DFT results

When TaV2B6 [P6/mmm, No. 191] is calculated with r²SCAN, the density is 7.81 g/cm³, the cohesive energy is 6.79 eV/atom and the states at Fermi level is 0.36 per eV per atom.